{"compound": "LuNi4As2", "space_group": "P42/mnm", "system": "(001) surface, 7.4 Å film", "method": "PBEsol", "surface energy [J/m2]": 1.8}
{"compound": "CoNiAl2", "space_group": "P21", "system": "(100) surface, 13.8 Å film", "method": "LDA", "remark": "doubtful: it includes the strain energy of another functional's geometry", "surface energy [J/m2]": 2.3}
{"compound": "InGaN2", "space_group": "Pmc21", "system": "(010) surface, 5.9 Å film", "method": "PBE", "surface energy [J/m2]": 1.3}
{"compound": "(100) rock-salt TiN surface", "space_group": "Fm-3m", "method": "PBE", "surface energy [J/m2]": 1.3}
{"compound": "(111) cubic Cu surface", "space_group": "Fm-3m", "system": "film thickness 10.3 Å", "measured": "Cu (Fm-3m): mean surface energy 1.67 J/m²", "method": "LDA (VWN)", "remark": "doubtful: it includes the strain energy of another functional's geometry", "surface energy [J/m2]": 1.8}
{"compound": "(0001) hexagonal Bi1 Cu1 Sr1 surface", "space_group": "P6_3/mmc", "method": "r2SCAN+rVV10", "surface energy [J/m2]": 1.0}
{"compound": "(110) cubic B1 Hf1 Rh3 surface", "space_group": "Pm-3m", "method": "r2SCAN+rVV10", "surface energy [J/m2]": 2.9}
{"compound": "(010) orthorhombic Ag1 Co1 Sn2 surface", "space_group": "Pmn2_1", "system": "film thickness 6.9 Å", "method": "WC", "remark": "doubtful: it includes the strain energy of another functional's geometry", "surface energy [J/m2]": 0.9}
{"compound": "(211) tetragonal Ba1 I4 Li2 surface", "space_group": "P4/nbm", "method": "r2SCAN+rVV10", "surface energy [J/m2]": 0.2}
{"compound": "(100) monoclinic GaAlO3 surface", "space_group": "C2/m", "method": "r2SCAN+rVV10", "surface energy [J/m2]": 0.8}
{"compound": "(01-15) rhombohedral Cl3 Mg1 Na1 surface", "space_group": "R-3", "method": "r2SCAN+rVV10", "remark": "perhaps lowered by a distortion", "surface energy [J/m2]": 0.3}
{"compound": "(110) tetragonal As1 Pd1 Y1 surface", "space_group": "P4/nmm", "method": "r2SCAN+rVV10", "surface energy [J/m2]": 1.2}